crystal	space group	theory	remark	E_mix (ref. PbO2 and MoO2, both P42/mnm) [meV/atom]
Mo3PbO8	Immm, no. 71	GGA-PBEsol	doubtful: the cell and its end members may not have kept one structure	-114.9